Simulation summary

With r²SCAN+rVV10, we obtain for Tl6Br5F (#12) a cell volume V of 770.2 Å³ and a number of formula units Z of 2.
Calculations on the yttrium indium oxide Y5In3O12 (#1) with r2SCAN yield a cell volume (20 atoms) of 266.5 Å³ and a volume per atom of 13.33 Å³.
With r2SCAN, we obtain for TiZnAl (P-6m2) a volume of the unit cell (3 atoms) of 45.99 Å³.
Calculations on the tungsten titanium molybdenum sulfide WTiMo2S8 (#6) with PBE+D3(BJ) yield a volume of the unit cell of 212.7 Å³ and a number of formula units Z of 1.